Simulation summary

formula  symmetry  functional  result
orthorhombic FeCrTe5  Pnnm, No. 58  r2SCAN+rVV10  net magnetic moment 0.00 μB per formula unit
orthorhombic Ca3Ta4Nb2O12  Cmm2, No. 35  r²SCAN  magnetic moment 0.00 μB per formula unit
MgVF5  C2/c  r2SCAN+U  magnetic moment 0.00 μB/formula unit
cubic Hg3O2Cl2  I213, No. 199  r2SCAN+rVV10  net magnetic moment 0.00 μB/formula unit
hexagonal ThU3B8  P6/mmm, No. 191  PBEsol  net moment per formula unit 0.00 μB
NiPdPt  P63mc  PBE  total magnetization 1.5 μB per formula unit
orthorhombic Ti5Nb2B12  Immm, No. 71  r²SCAN  net moment 0.00 μB/formula unit
hexagonal KV3Si2O9  P63/mmc, No. 194  r2SCAN+U  total spin moment per formula unit 0.00 μB
monoclinic MgHg2Cd2Te5  C2, No. 5  r²SCAN  magnetic moment per formula unit 0.00 μB
rhombohedral Gd3PSe3  R3c, No. 161  PBE  net magnetic moment 7.0 μB per formula unit
rhombohedral La2OS2  R-3m, No. 166  r2SCAN+rVV10  total magnetic moment 0.00 μB per formula unit
monoclinic Na2TiCrSe4  P2/m, No. 10  PBEsol  magnetic moment 3.98 μB/formula unit